[r²SCAN] CsCl-type AgLa: cell volume (2 atoms) = 55.58 Å³, volume per atom = 27.79 Å³
[PET-MAD-S 1.6 (machine-learned potential)] intermetallic Mg2Zr5ScRu4 in I4/mmm: cell volume (24 atoms) = 455.4 Å³
[HSE06] Ba2La2O5 in P4/mmm: cell volume (9 atoms) = 184.0 Å³
[PBEsol] Rb2K2SSe in P4mm: cell volume = 210.9 Å³, number of formula units Z = 1, volume per atom = 35.15 Å³
[PBEsol] GdAl2 in Fd-3m: cell volume (Z = 8) = 480.2 Å³
[OFR2] Nb2CuCS2 in P3m1: cell volume = 86.97 Å³, number of formula units Z = 1
[PET-OMat-S (machine-learned potential)] zirconium platinum silicide ZrPtSi2 in R-3m: cell volume (hexagonal axes, 12 atoms) = 200.4 Å³, volume per atom = 16.70 Å³
[r2SCAN+rVV10] FeCoZnCuS4 in P2: cell volume = 291.4 Å³, number of atoms in the cell = 16